## Na4Y3InO8 (space group R-3m)
DFT-r2SCAN results
In–O nearest-neighbor distance: 2.25 angstrom
Y–O nearest-neighbor distance: 2.26 angstrom
Na–O nearest-neighbor distance: 2.48 angstrom

## Sc3Pd2Au3 (space group P-62m)
DFT-r2SCAN results
formation energy per atom: -0.85 eV/atom

## Gd4Zn3Si5 (space group Pmm2)
DFT-r2SCAN results
formation energy per atom: -0.70 eV/atom

## AgAl5S8 (space group F-43m)
DFT-r2SCAN results
remark: signs depend on the cell's orientation
d14: -3.7 pC/N

## BaBiO(BO3) (space group Pnma)
DFT-r2SCAN results
elastic tensor component C11: 69.7 GPa
elastic tensor component C12: 21.3 GPa
elastic tensor component C13: 36.0 GPa
elastic tensor component C22: 193 GPa
elastic tensor component C23: 29.0 GPa
elastic tensor component C33: 81.6 GPa

## IrPt4Al5 (space group P4/m)
DFT-PBEsol results
mean atomic volume: 14.2 Å^3/atom

## Cs3Y2Br9 (space group R-3c)
r2SCAN+rVV10 results
E above hull: 0.0 meV per atom
cohesive energy of the solid: 3.91 eV/atom
D_calc: 4.26 g cm⁻³

## MgIrPdZn (space group Pmmm)
DFT-r2SCAN results
rigidity modulus: 74.4 GPa
tensile modulus: 194 GPa
Poisson's ratio: 0.30
D_calc: 11.3 g cm⁻³
K: 163 GPa
universal anisotropic index: 0.59

## ordered Cd0.5Hg0.5Se (space group Cm)
DFT-r2SCAN results
Γ-point frequency of the computational cell's topmost phonon branch: 180.9 cm^-1
mixing energy relative to CdSe and HgSe in the P63mc structure: 4.160 meV per atom

## C7H7ClO4 (space group P-1)
r2SCAN+rVV10 results
occupation n_3p per Cl atom: 5.1
occupied Cl 3p band centre relative to the VBM: -3.26 eV

## SrAl2SnSi (space group I4mm)
PET-OMAD-S (machine-learned potential) results
remark: doubtful: it relaxed to a cell whose proportions differ from the given one's by over 8%
minimum optical phonon frequency ω_min at the Γ point (imaginary modes negative): 84.58 cm^-1

## Li3NpS3 (space group R-3)
DFT-r2SCAN results
Li–S nearest-neighbor distance: 2.45 angstrom
Np–S nearest-neighbor distance: 2.81 angstrom